Na2K4Si6O15 in #15, F_O, 8f site at (0.14, 0.11, 0.62), most favorable growth conditions for the defect by r2SCAN with HSE06 band edges => charge-state +1 formation energy (EF at the VB maximum) -3.34 eV, charge-state 0 formation energy (EF at the VB maximum) 1.97 eV, charge-state -1 formation energy (EF at the VB maximum) 6.64 eV
ZnCa2Ba in #99 by DFT-r2SCAN => R(450 nm) 46 %, R(550 nm) 65 %, R(633 nm) 68 %, R(650 nm) 68 %
ThLi2Br6 in #162 by r2SCAN+rVV10 => layer exfoliation energy 11.0 meV Å⁻², exfoliation energy per atom 51 meV atom⁻¹, ionization potential of the 2D sheet 7.87 eV
NaAgGa2O4 in I-4 by Boltzmann equation in r2SCAN => fraction of the phonon thermal conductivity carried by interband tunneling at 300 K (r2SCAN BTE) 7.97 %, lattice thermal conductivity anisotropy ratio κ_max/κ_min at 300 K (BTE, r2SCAN) 1.16, worst-direction phonon thermal conductivity kph at 300 K (Boltzmann transport, r2SCAN) 3.01 W/m-K, mean relative phonon linewidth at 300 K (BTE, r2SCAN) 3.08 %, mean κ_lat at T = 300 K obtained by solving the phonon Boltzmann equation with r2SCAN force constants 3.33 W/m-K
Al7P2As3N2 in #160 by DFT-r2SCAN => formation energy -0.6 eV/atom
β-Al2Ca3N4, 300 K by DFT-r2SCAN => upper cut-off frequency enclosing 50% of the integrated spectral thermal conductivity κ(ω) 84 cm-1, upper cut-off frequency enclosing 90% of the integrated spectral thermal conductivity κ(ω) 273 cm-1
ZnMgSe2 in #31, Al_Mg by r2SCAN+rVV10 with HSE06 band edges => trap level Et − Ev (0/+1) 2.97 eV, trap depth Ec − Et (0/+1) 0.04 eV
Sn2Ru3Ta2 in #160 by r2SCAN + SOC (remark: The undoped crystal's own electrons and holes change the coefficient by 10 μV/K or more up to 10¹⁹ per cm³ at 600 K and up to 10¹⁹ at 900 K, and the second set's often at heavier doping and lower temperature too. Those values hang on the gap, and on giving electrons and holes the same relaxation time. HSE06 gives these bands a gap of 0.84 eV) => intrinsic Seebeck coefficient at 300 K -313 μV/K, intrinsic Seebeck coefficient at 600 K -127 μV/K, intrinsic Seebeck coefficient at 900 K -16 μV/K
CaPtGe in P63/mmc by MACE-MPA-0 (machine-learned potential) => c44 36.22 GPa, Poisson's ratio νH in the Hill approximation 0.305, longitudinal sound speed in the polycrystalline material 3.604 km/s, transverse wave speed cT in a polycrystalline solid 1.908 km/s, ΘD (elastic) 228.9 K
Hg2CuRb3F9 in #12 by r2SCAN+U => EFG Vzz (Cu) -24.7 ×10²¹ V/m², η of the EFG at Cu 0.01, unsigned quadrupole coupling constant (QCC) of Cu 132 MHz, highest Cu NQR frequency 65.8 MHz
Rh3SBr7 in #156 by r2SCAN+rVV10 => electron DOS effective mass 5.7 m_0, effective density of states in the conduction band at 300 K 3.4e+20 per cm³, energy separation to the next conduction band 0.04 eV, hole effective mass mh* 3.7 m_0, valence band DOS mass 6.7 m_0, effective density of states at the valence band edge at 300 K 4.4e+20 per cm³
AlFeSi in #107, V_Fe⁰, 27-atom supercell, elemental reference states by DFT (LDA) (remark: doubtful: it includes the strain energy of another functional's geometry) => energy of formation 2.2 eV